Calculated properties

HSE06 predicts that NaCoF3 [Pnma] (remark: not the ground state) has a unit cell volume (20 atoms) of 238.8 Å³. MACE-MPA-0 (machine-learned potential) gives CsRe2O6 [Fd-3m] a unit cell volume (Z = 8) of 1106 Å³ and a volume per atom of 15.35 Å³. PBEsol predicts that SrAuBi [F-43m] has a unit cell volume of 351.0 Å³, a number of formula units Z of 4 and a volume per atom of 29.25 Å³. MACE-MPA-0 (machine-learned potential) predicts that Ca2SnO4 [Pbam] has a unit cell volume of 189.1 Å³, a number of formula units Z of 2 and a volume per atom of 13.50 Å³. r2SCAN+U gives Ac3CoO6 [Cmc2_1] a volume of the unit cell of 696.8 Å³, a number of atoms in the cell of 40 and a volume per atom of 17.42 Å³. HSEsol gives LuZr3In2 [P-3m1] a unit cell volume of 135.4 Å³ and a number of formula units Z of 1. r2SCAN+rVV10 predicts that Cd2ZnTe3 [Cc] has a unit cell volume of 774.5 Å³ and a number of formula units Z of 4. r2SCAN predicts that ZnP2 [Pna2_1] has a unit cell volume (12 atoms) of 235.9 Å³. MACE-MPA-0 (machine-learned potential) predicts that TaBAsO [P4/nmm] (remark: doubtful: it relaxed to a cell whose proportions differ from the given one's by over 8%) has a unit cell volume (Z = 2) of 106.1 Å³. MACE-MPA-0 (machine-learned potential) predicts that TaMnB4 [R3m] has a unit cell volume (hexagonal axes) of 158.5 Å³ and a number of atoms in the cell of 18. PET-MAD-S 1.6+D3(BJ) (machine-learned potential) gives CAl4Cl6O [R3m] a cell volume (hexagonal axes, 36 atoms) of 926.4 Å³. r2SCAN gives MgB2SiN4 [I-42m] a cell volume (Z = 2) of 129.0 Å³.